DFT results

crystal; symmetry; case; functional; remark; result
germanium; -; substitutional C atom paired with interstitial Li; HSE06; -; pairing energy for C_Ge⁰ + Li_i⁺ ⇌ (C_Ge–Li_i)⁺ (positive = bound) -0.12 eV
MoPdPt; Pnma; -; r2SCAN; -; "shortest Pd–Pt bond length 2.71 angstrom; shortest Mo–Pt bond length 2.74 angstrom"
KCuPaSe4; P21/m, No. 11; -; r2SCAN+rVV10; -; "size of the Cu NMR quadrupolar coupling CQ 22.7 MHz; highest Cu NQR frequency 12.1 MHz"
Cs2PdAs2; Cmcm; -; r2SCAN+rVV10 and r2SCAN; -; "electron polaron coupling constant α 1.72; conduction-band polaron binding energy 20 meV; electron-polaron mass m_pol 1.0 mₑ; Fröhlich α (holes) 2.82; binding energy of the hole polaron 33 meV; hole-polaron mass m_pol 2.7 mₑ"
Ag4I2BrCl; I-42m, No. 121; -; r2SCAN+rVV10; -; "occupation n_4d per Ag atom 9.9; occupied Ag 4d band center relative to the valence band maximum -2.62 eV; occupation n_5p per I atom 5.4; occupied I 5p band center relative to the valence band maximum -2.39 eV; occupation n_4p per Br atom 5.6; occupied Br 4p band center relative to the valence band maximum -2.67 eV"
tetragonal beta-bismuth oxide; -; -; r2SCAN; -; "average on-site harmonic force constant for bismuth 224 N/m; average on-site harmonic force constant for oxygen 143 N/m"
Ba2SrUO6; P21/c, No. 14; holes in the valence band; r2SCAN+SOC; -; "Seebeck coefficient at 600 K and a carrier concentration of 1e+18 cm⁻³ 807 uV/K; Seebeck coefficient at 600 K and a carrier concentration of 1e+19 cm⁻³ 608 uV/K; Seebeck coefficient at 600 K and a carrier concentration of 1e+20 cm⁻³ 410 uV/K; Seebeck coefficient at 600 K and a carrier concentration of 1e+21 cm⁻³ 215 uV/K"
InSbSSe2; P3m1, No. 156; +1.5% shear strain between [11-20] and [1-100]; PET-OMAD-S+D3(BJ) (machine-learned potential); without LO-TO splitting; highest optical phonon frequency at Γ 236 cm⁻¹
LiLa2PdO6; P21/c, No. 14; -; r2SCAN; -; magnetization M 0.10 Bohr magnetons per atom
Pu2Br4Cl; R-3m, No. 166; -; r2SCAN+rVV10; -; magnetic moment at the Pu site 5.10 Bohr magnetons
Ge2S3Se; Pm, No. 6; -; rVV10; -; bulk elastic modulus 39 GPa
Co3Ni3Cu2; Pmn21, No. 31; +2.25% shear strain between [010] and [100]; r2SCAN; -; "density of electronic states g(E) within roughly 0.4 eV on either side of the Fermi level 0.862 states/eV per atom; DOS spin polarization near EF -66.79 %; largest single-site spin moment (m_max) 1.911 Bohr magnetons"
Ta2W7; P-3m1, No. 164; -; PBEsol; -; enthalpy of formation -0.08 eV/atom
C4F12P2; P-1, No. 2; at 1.5 GPa; HSE06+D3(BJ); -; calculated smallest direct gap 5.237 eV
BaZn(CN2)2; Pbca, No. 61; at 300 K; r2SCAN; -; isochoric heat capacity per unit volume 1.86 MJ/(m³ K)
Ga7AlP8; F-43m; (311) surface; r2SCAN; -; specific surface energy 1.16 J m-2
WNiP2; P63/mmc, No. 194; holes in the valence band; r2SCAN+SOC; The undoped crystal's own electrons and holes change the coefficient by 10 μV/K or more up to 10²¹ per cm³ at 300 K, up to 10²¹ at 600 K and up to 10²¹ at 900 K, and the second set's often at heavier doping and lower temperature too. Those values, of which some even have their sign reversed, hang on the overlap, and on giving electrons and holes the same relaxation time. r2SCAN can close a real gap. HSE06 gives these bands no gap; "Seebeck coefficient at 600 K and a carrier concentration of 1e+18 cm⁻³ -5 uV/K; Seebeck coefficient at 600 K and a carrier concentration of 1e+19 cm⁻³ -5 uV/K"
BaGa2O3S; Imm2; holes; HSE06+SOC; The holes are so heavy that they may hop rather than move in bands, which the calculation assumes; "Seebeck coefficient at 600 K and a carrier concentration of 1e+18 cm⁻³ 771 uV/K; Seebeck coefficient at 600 K and a carrier concentration of 1e+19 cm⁻³ 572 uV/K; Seebeck coefficient at 600 K and a carrier concentration of 1e+20 cm⁻³ 373 uV/K; Seebeck coefficient at 600 K and a carrier concentration of 1e+21 cm⁻³ 169 uV/K"
TiV14Cr; Cmmm, No. 65; -; r2SCAN; -; calculated Eg 0.00 eV
AlGaSb2 (001) with a Gd overlayer; -; -; r2SCAN with HSE06 band edges; "this method failed a lab check: a barrier's change between two contacts on one III–V crystal; this method failed a lab check: a barrier's change between two nitrides or other such compounds on Si or Ge; 4f levels left out"; "Schottky barrier height for electrons 0.0182 eV; Schottky barrier height for holes 0.830 eV"
Na2LiSb; P63/mmc, No. 194; -; r2SCAN+rVV10; -; "bulk/shear modulus ratio 1.27; longitudinal sound velocity vL 4.20 km s⁻¹; transverse elastic wave velocity vt 2.60 km s⁻¹; mean sound velocity vm 2.87 km s⁻¹; Debye temperature 291 K; minimum lattice thermal conductivity κ_min 0.61 W/m·K"
NbTa3CN3; P3m1, No. 156; -; WC; -; density of electronic states g(E) within roughly 0.2 eV on either side of the Fermi level 0.344 states/eV per atom
TiSi(010)/Si(110) interface; -; -; r2SCAN; "an idealized interface; this method failed its lab check"; "n-type Schottky barrier height 0.29 eV; hole barrier height 0.49 eV"
(01-12) corundum-type gallium oxide surface; -; O termination above Ga, from the bulk band edges; r2SCAN; -; valence band maximum below the vacuum level 7.26 eV